Ni2AlGe (P4/mmm) was studied in LDA, where its volume of the conventional unit cell equals 46.51 Å³ and its number of formula units Z equals 1.